* Hf2TiNi4As4 (space group Pm): r2SCAN meta-GGA elastic constant (C11) 229 GPa, elastic constant (C12) 103 GPa, elastic constant (C13) 95.0 GPa, elastic constant (C22) 235 GPa, elastic constant (C23) 109 GPa, elastic constant (C33) 277 GPa
* CaLaPd4Ga2 (space group P-6m2): r2SCAN meta-GGA elastic constant (C11) 149 GPa, elastic constant (C12) 76.2 GPa, elastic constant (C13) 47.7 GPa, elastic constant (C33) 86.8 GPa, elastic constant (C44) 23.1 GPa
* Zr3IrN (space group Cmcm): r2SCAN meta-GGA elastic constant (C44) 69.2 GPa, elastic constant (C55) 111 GPa, elastic constant (C66) 112 GPa
* C12H16CaK2N12O16 (space group C2/m): r2SCAN+rVV10 elastic constant (C46) 1.7 GPa